Calculated properties

We ran r²SCAN on VCrFeSi (No. 216) and found that its energy above the convex hull is 77 meV per atom, its cohesive energy (E_coh) is 4.65 eV/atom, its D(EF) is 0.51 per eV per atom, its Sommerfeld parameter γ from the bare DOS at EF is 4.80 mJ/(mol K²) and its density is 6.83 g/cm3.
When Sc4CN (No. 10) is calculated with r²SCAN, the energy above the convex hull is 31 meV per atom, the cohesive energy (E_coh) is 5.74 eV/atom, the D(EF) is 0.63 per eV per atom, the Sommerfeld parameter γ from the bare DOS at EF is 8.88 mJ/(mol K²) and the density is 3.36 g/cm3.
We ran r2SCAN+rVV10 on HfCuBi (No. 139) and found that its energy above the convex hull is 106 meV per atom, its cohesive energy (E_coh) is 4.57 eV/atom, its D(EF) is 0.41 per eV per atom, its Sommerfeld parameter γ from the bare DOS at EF is 2.91 mJ/(mol K²), its density is 11.25 g/cm3 and its DFT+SOC formation energy is -0.093 eV/atom.
When Sc7ZrV7O28(CO4) (No. 42) is calculated with r2SCAN, harmonic, the upper-to-lower edge frequency ratio of the lowest phonon band gap (r2SCAN, 1 if no gap) is 1.14, the zero-point energy (r2SCAN) is 77.9 meV per atom and the vibrational entropy S_vib at 298 K (r2SCAN) is 835 J/(mol K).